First-principles data

Task: estimate the DFT-r2SCAN result for CuMoO4 in Cm.
Answer: volume of the conventional unit cell (Z = 2) 183.6 Å³ and volume per atom 15.30 Å³

Task: estimate the DFT-r2SCAN result for InGa2AlN2P2 in P1.
Answer: volume of the conventional unit cell 261.4 Å³ and number of formula units Z 2

Task: estimate the DFT-PBEsol result for HfRu2Si in Fm-3m.
Answer: volume of the conventional unit cell (Z = 4) 228.8 Å³

Task: estimate the DFT-HSE06 result for SiB2O5 in C2, No. 5.
Answer: volume of the conventional unit cell 234.1 Å³, number of atoms in the cell 16 and volume per atom 14.63 Å³

Q: What does DFT-PBEsol give for Ba2HfZrN4 in I-4, No. 82?
A: The volume of the conventional unit cell is 300.0 Å³ and the number of atoms in the cell is 16.

Q: What does r2SCAN+rVV10 give for Mg(O2)F2 in C2/m?
A: The volume of the conventional unit cell is 130.3 Å³ and the number of formula units Z is 2.

Task: estimate the DFT-HSE06 result for Ba4ZnO5 in I4, No. 79.
Answer: volume of the conventional unit cell (Z = 2) 384.4 Å³ and volume per atom 19.22 Å³

Task: estimate the DFT-r2SCAN result for CdPtPuO6 in P-31c, No. 163.
Answer: volume of the conventional unit cell 238.1 Å³ and number of formula units Z 2

Task: estimate the PET-MAD-S 1.6+D3(BJ) (machine-learned potential) result for Bi2Sb4Se2Te7 in Cm, No. 8.
Answer: volume of the conventional unit cell (30 atoms) 965.9 Å³

Q: What does optB86b-vdW give for xenotime holmium orthophosphate?
A: The volume of the conventional unit cell (24 atoms) is 284.6 Å³ and the volume per atom is 11.86 Å³.

Q: What does rVV10 give for Al3InS4F4 in P3m1, No. 156?
A: The volume of the conventional unit cell (12 atoms) is 240.8 Å³.

Q: What does DFT-PBE give for NiPt in P-6m2, No. 187?
A: The volume of the conventional unit cell is 27.22 Å³ and the number of atoms in the cell is 2.